{"formula": "trigonal BiSbSSe2", "sg": "P3m1, No. 156", "xc": "r2SCAN+D3(BJ)", "conventional cell volume [Å³]": 137.3, "number of atoms in the cell": 5, "volume per atom [Å³]": 27.46}
{"formula": "Mg2SiTe4", "sg": "I-42m", "xc": "DFT (LDA)", "volume of the conventional unit cell [Å³]": 455.5, "number of atoms in the cell": 14}
{"formula": "tetragonal HgCdSe2", "sg": "I-42d, No. 122", "xc": "B1WC", "unit cell volume [Å³]": 452.2, "number of atoms in the cell": 16, "volume per atom [Å³]": 28.26}
{"formula": "monoclinic IrLaRb3O6", "sg": "C2, No. 5", "xc": "DFT-r2SCAN", "cell volume V (22 atoms) [Å³]": 396.7}
{"formula": "tetragonal In3Sc2La", "sg": "P4/mmm, No. 123", "xc": "SG4", "unit cell volume (6 atoms) [Å³]": 145.1}
{"formula": "monoclinic MoVSi3Ge", "sg": "Cm, No. 8", "xc": "DFT-PBEsol", "unit cell volume [Å³]": 159.9, "number of atoms in the cell": 12, "volume per atom [Å³]": 13.32}
{"formula": "alpha-magnesium sulphate", "xc": "HSEsol", "volume of the conventional unit cell (Z = 4) [Å³]": 261.1}
{"formula": "trigonal ZrHf3S3Se5", "sg": "P3m1, No. 156", "xc": "MACE-MPA-0+D3(BJ) (machine-learned potential)", "conventional cell volume (12 atoms) [Å³]": 277.0}